ordered Mg<sub>0.25</sub>Cd<sub>0.25</sub>Zn<sub>0.5</sub>Te (I-42m) / r2SCAN and r2SCAN+rVV10 (remark: signs depend on the cell's orientation) / electronic part of the linear electro-optic coefficient r<sub>63</sub>: -3.28 pm/V / electronic part of the linear electro-optic coefficient r<sub>41</sub>: -3.29 pm/V
Sm2MnTiO6 (P21/c), at 300 K / r2SCAN+U / frequency ω at which the normalized cumulative κ<sub>L</sub> of 100 nm grains reaches 50%: 66 1/cm / frequency ω at which the normalized cumulative κ<sub>L</sub> of 100 nm grains reaches 90%: 227 1/cm
Sc<sub>3</sub>VN<sub>4</sub> (P2/c) / optPBE-vdW / total magnetic moment per atom: 0.0 μB per atom
Ni2PdSnO5 (P21) / r2SCAN+U+rVV10 (remark: the magnetic order is undecided) / largest atom-resolved magnetic moment: 1.65 μB / μ_0M_s: 0.11 T / energetic preference for ferromagnetism over the lowest-lying alternative ordering: -26.9 meV per magnetic atom
Ca2Ga (P-62m) / DFT-r2SCAN / ⟨q<sub>Bader</sub>⟩(Ca): 1.26 e / ⟨q<sub>Bader</sub>⟩(Ga): -2.51 e
Ba2LaAs2Cl (Pmmn), (001) surface / DFT-r2SCAN / surface energy per unit area: 0.3 J/m2
HoWO<sub>4</sub>Cl (C2/m) / r2SCAN shifted to the HSE06 gap (remark: 4f levels left out) / threshold energy for direct absorption of 1 per micrometer: 5.13 eV / calculated absorption threshold measured from the band-gap energy: 0.67 eV / threshold energy for direct absorption of 10 per micrometer: 5.81 eV / linear absorption coefficient (direct transitions, 589 nm): 0.00 per μm / photovoltaic efficiency limit of a 0.5 μm film from direct optical transitions: 0.0 %
Y2RuIn (P4/mmm) / DFT-r2SCAN / CIE 1976 lightness: 76 / CIELAB red-green coordinate a*: 0.00 / CIELAB b*: 1 / C*: 1
Y<sub>2</sub>Co<sub>2</sub>SnSiC (Cm) / DFT-r2SCAN (remark: metallic, and in good metals electrons carry most of the heat) / Pugh's ratio B/G: 1.77 / longitudinal sound velocity: 5.53 km s⁻¹ / v<sub>t</sub>: 3.14 km s⁻¹ / average sound speed v<sub>avg</sub>: 3.49 km s⁻¹ / T<sub>Debye</sub>: 405 K / amorphous limit of the lattice thermal conductivity: 1.0 W/m·K
neodymium monoselenide (100)/SrNiF<sub>6</sub>(11-20) junction / r2SCAN+rVV10 (remark: this method failed a lab check: work of separation) / work of separation: 5.14 J/m2
BaSrMgSbP(130) slab (Cmc2<sub>1</sub>), Sr termination above Mg, from the bulk band edges / DFT-HSE06 / conduction band minimum below the vacuum level: 2.0 eV
Sr<sub>3</sub>Ga<sub>8</sub> (Immm) / DFT-r2SCAN / elastic shear modulus: 36.7 GPa / modulus of elasticity in tension: 88.8 GPa / lateral contraction ratio ν: 0.21 / density: 5.31 g/cm^3 / hydrostatic bulk modulus: 49.6 GPa / A^U: 0.36
ordered W<sub>0.75</sub>Mo<sub>0.25</sub>SeS (P3m1), holes in the valence band / r2SCAN with spin–orbit coupling (remark: The undoped crystal's own electrons and holes change the coefficient by 10 μV/K or more up to 10¹⁹ per cm³ at 900 K, and the second set's often at heavier doping and lower temperature too. Those values hang on the gap, and on giving electrons and holes the same relaxation time. r2SCAN usually makes a gap too narrow. HSE06 gives these bands a gap of 0.95 eV) / Seebeck coefficient α for a doping density of 1e+18/cm³ at 300 K: 425 uV/K / Seebeck coefficient α for a doping density of 1e+19/cm³ at 300 K: 229 uV/K / Seebeck coefficient α for a doping density of 1e+20/cm³ at 300 K: 85 uV/K / Seebeck coefficient α for a doping density of 1e+21/cm³ at 300 K: 31 uV/K
Fe<sub>2</sub>NiSi (P4/mmm) / DFT-r2SCAN / magnetic moment at the Fe site: 2.59 μB / magnetic moment at the Ni site: 0.28 μB / magnetic moment at the Si site: -0.12 μB
ZnP<sub>4</sub> (P4<sub>1</sub>2<sub>1</sub>2), holes in the valence band / r2SCAN with spin–orbit coupling (remark: The undoped crystal's own electrons and holes change the coefficient by 10 μV/K or more up to 10¹⁸ per cm³ at 900 K, and the second set's often at heavier doping and lower temperature too. Those values hang on the gap, and on giving electrons and holes the same relaxation time. r2SCAN usually makes a gap too narrow. HSE06 gives these bands a gap of 1.55 eV) / Seebeck coefficient α for a doping density of 1e+18/cm³ at 600 K: 756 uV/K / Seebeck coefficient α for a doping density of 1e+19/cm³ at 600 K: 558 uV/K / Seebeck coefficient α for a doping density of 1e+20/cm³ at 600 K: 360 uV/K / Seebeck coefficient α for a doping density of 1e+21/cm³ at 600 K: 167 uV/K
RuWO<sub>5</sub> (Amm2), P<sub>O</sub> center (next to 2 Ru and 1 W), 1 in every 20 substituted / DFT-r2SCAN / energy of substitution: 4.0 eV
La<sub>2</sub>YMgO (P4/mmm) / r2SCAN+rVV10 / lanthanum 5d occupation number per atom: 2.4 / occupied La 5d band centre relative to E<sub>F</sub>: -1.21 eV / lanthanum 4f occupation number per atom: 0.1 / occupied La 4f band centre relative to E<sub>F</sub>: -1.94 eV / yttrium 4d occupation number per atom: 1.8 / occupied Y 4d band centre relative to E<sub>F</sub>: -1.45 eV
LaRuAuGe<sub>2</sub> (P4/nmm) / DFT-r2SCAN / heat of formation: -0.6 eV atom⁻¹
Hf3Ir2In3 (P-62m) / DFT-r2SCAN / spectral reflectance R(λ) at 450 nm: 53 % / spectral reflectance R(λ) at 550 nm: 58 % / spectral reflectance R(λ) at 633 nm: 57 % / spectral reflectance R(λ) at 650 nm: 57 %
Tl<sub>2</sub>SrPb<sub>2</sub>Se<sub>4</sub> (C2/m), in the unit cell of Cs<sub>2</sub>SrPb<sub>2</sub>Se<sub>4</sub> / r2SCAN+rVV10 / calculated energy gap: 1.5 eV
Mg<sub>2</sub>AuGa<sub>8</sub> (P4/mmm), start: r²SCAN / G0W0@r2SCAN / G0W0 electron lifetime at 2 eV: 12.2 fs / G0W0 electron inelastic scattering length at 2 eV: 11.6 nm / inelastic lifetime τ of 2 eV holes in the G0W0 approximation: 10.7 fs / G0W0 hole inelastic mean free path at 2 eV: 11.4 nm / G0W0 electron inelastic scattering length at 5 eV: 2.8 nm
Ca3GeS4 (Pmm2) / DFT-r2SCAN (remark: signs depend on the cell's orientation) / second harmonic generation (SHG) coefficient d<sub>31</sub>: -149 pm/V / second harmonic generation (SHG) coefficient d<sub>33</sub>: -38.7 pm/V / second harmonic generation (SHG) coefficient d<sub>32</sub>: -4.92 pm/V
MgNi<sub>2</sub>O<sub>3</sub>(O<sub>2</sub>) (Cmcm) / r2SCAN+U / C<sub>11</sub>: 234 GPa / C<sub>12</sub>: 45.0 GPa / C<sub>13</sub>: 50.5 GPa / C<sub>22</sub>: 101 GPa / C<sub>23</sub>: 36.4 GPa / C<sub>33</sub>: 116 GPa
cubic cadmium selenide (110)/cubic lanthanum aluminate (110) junction / r2SCAN+rVV10 / work of separation: 0.529 J/m2 / shortest film–substrate distance: 2.18 Å / interfacial dipole energy: 0.754 eV
Ca<sub>2</sub>BN<sub>2</sub>Cl (Pnma), n-type carriers / r2SCAN with spin–orbit coupling / Seebeck coefficient α for a doping density of 1e+18/cm³ at 900 K: -556 uV/K / Seebeck coefficient α for a doping density of 1e+19/cm³ at 900 K: -361 uV/K / Seebeck coefficient α for a doping density of 1e+20/cm³ at 900 K: -186 uV/K / Seebeck coefficient α for a doping density of 1e+21/cm³ at 900 K: -103 uV/K
Sc4O (Cmce) / DFT-r2SCAN / ⟨q<sub>Bader</sub>⟩(Sc): 0.40 e / ⟨q<sub>Bader</sub>⟩(O): -1.59 e
Sr<sub>2</sub>Ag<sub>4</sub>Ga<sub>3</sub>Ge (P-4m2) / DFT-r2SCAN / ω<sub>p</sub>: 4.83 eV / Fermi-surface rms average of v<sub>F</sub>: 6.99 ×10⁵ m/s / ρλ: 15.5 ×10⁻¹⁶ Ω m² / smallest principal plasma frequency: 2.53 eV / largest principal value of ω<sub>p</sub>: 5.64 eV / ρλ product along the best axis: 11.4 ×10⁻¹⁶ Ω m²
Sr<sub>5</sub>AgGa<sub>2</sub> (I4/mcm) / DFT-r2SCAN / CIE 1976 lightness: 83 / CIELAB red-green coordinate a*: -7 / CIELAB b*: 2 / C*: 7
aluminum antimonide (110)/germanium selenide (001) junction / r2SCAN+rVV10 / work of separation: 0.453 J/m2 / shortest film–substrate distance: 2.52 Å / interfacial dipole energy: 0.270 eV
zinc tin phosphide (110)/AlGaAs<sub>2</sub>(112) [zincblende (110)] interface, coincidence cell 3 / r2SCAN+rVV10 (remark: not checked against measurements) / valence band offset (ZnSnP<sub>2</sub> relative to AlGaAs<sub>2</sub>): -0.02 eV / conduction band offset (ZnSnP<sub>2</sub> relative to AlGaAs<sub>2</sub>): -0.10 eV
Sr<sub>10</sub>Si<sub>10</sub>O (Immm) / DFT-r2SCAN / ħω_p,a: 2.3 eV / plasma frequency along the b axis: 1.4 eV / Drude plasma energy ħω_p in the c direction: 1.0 eV
MnPd<sub>14</sub>Cu (P4/mmm) / DFT-r2SCAN / normalized volume derivative of the magnetic moment, (V/M)(dM/dV): 1.14 / hydrostatic bulk modulus: 176 GPa